Calculated properties

crystal & symmetry & system & functional & result & observed \\
\hline
Al1 Mn4 Ti3 & No. 229 & double counting: fixed, bands: pbesol, kelvin: 600 & PBEsol+DMFT at 600 K with a fixed double counting & magnetic ions' share of the states at the poorer edge of the gap by DMFT, taken as 0 if there is no gap or a wide band sets it 0.00 %; electronic heat capacity coefficient by DMFT 69.6 mJ/(mol K²) & - \\
Pt1 Zn3 & No. 139 & - & r2SCAN meta-GGA & energy above hull 0.0 meV/atom; cohesive energy 2.96 eV/atom; states at Fermi level 0.21 per eV per atom; unenhanced Sommerfeld coefficient 2.04 mJ/(mol K²); density 11.66 g/cm³; formation energy with spin-orbit coupling -0.426 eV/atom & - \\
Ir1 S6 Ti2 & No. 12 & - & r²SCAN+rVV10 & energy above hull 71 meV/atom; cohesive energy 5.10 eV/atom; states at Fermi level 0.26 per eV per atom; unenhanced Sommerfeld coefficient 5.40 mJ/(mol K²); density 4.66 g/cm³; formation energy with spin-orbit coupling -1.117 eV/atom & - \\
Bi3 Rb1 S5 & No. 62 & - & r²SCAN+rVV10 & vibrational entropy (50 K) 67.5 J/(mol K); vibrational entropy (100 K) 154.8 J/(mol K); vibrational entropy (200 K) 281.7 J/(mol K); vibrational entropy (298 K) 364.5 J/(mol K); vibrational entropy (600 K) 517.5 J/(mol K); vibrational entropy (1000 K) 631.8 J/(mol K) & - \\
As1 B1 In1 P1 & No. 156 & - & PET-OMAD-S (machine-learned potential) & lowest optical phonon at the zone centre (negative if imaginary) 73.38 cm⁻¹; mean linear thermal expansion coefficient at 300 K 7.921 10⁻⁶/K; thermal expansion coefficient across the c axis at 300 K 13.51 10⁻⁶/K; thermal expansion coefficient along the c axis at 300 K -3.249 10⁻⁶/K; mean Grüneisen parameter at 300 K 0.987; heat capacity at constant pressure at 300 K 83.80 J/(mol K) & - \\
N3 Sc1 Sr1 Zr1 & No. 44 & - & PET-MAD, harmonic, at constant volume, on a structure that the potential relaxed and DFT didn't & harmonic heat capacity at 298 K by a learned potential 119.4 J/(mol K) & - \\
As3 Mo1 Nb1 & No. 12 & - & PBEsol+DMFT & electronic heat capacity coefficient γ 5.590 mJ/(mol K²) & - \\
Hf2CrRh & P4/mmm & - & r2SCAN meta-GGA & energy above hull 45 meV/atom; cohesive energy 5.85 eV/atom; states at Fermi level 0.49 per eV per atom; unenhanced Sommerfeld coefficient 4.60 mJ/(mol K²); density 12.57 g/cm³; formation energy with spin-orbit coupling -0.444 eV/atom & - \\
C54 TiSi2 & - & (010) biaxial strain, ε = +1% & PBEsol+DMFT & electronic heat capacity coefficient γ 2.982 mJ/(mol K²) & unstrained TiSi2 (face-centred orthorhombic, Fddd): Sommerfeld coefficient 3.36 mJ/(mol K²) (single crystal, low-temperature heat capacity) \\
N2 W1 Zn1 & No. 186 & - & r²SCAN, harmonic & ratio of the lowest phonon gap's upper edge to its lower (1 if there is no gap) by r2SCAN 1.04; zero-point energy by r2SCAN 73.4 meV per atom; vibrational entropy at 298 K by r2SCAN 73.2 J/(mol K) & - \\
HfPdAuGa & F-43m & - & r2SCAN meta-GGA & energy above hull 116 meV/atom; cohesive energy 4.75 eV/atom; states at Fermi level 0.37 per eV per atom; unenhanced Sommerfeld coefficient 3.48 mJ/(mol K²); density 13.48 g/cm³; formation energy with spin-orbit coupling -0.582 eV/atom & - \\
ZrPt2Cu2 & C2/m & - & r2SCAN meta-GGA & energy above hull 102 meV/atom; cohesive energy 5.58 eV/atom; states at Fermi level 0.46 per eV per atom; unenhanced Sommerfeld coefficient 5.40 mJ/(mol K²); density 13.5 g/cm³; formation energy with spin-orbit coupling -0.600 eV/atom & - \\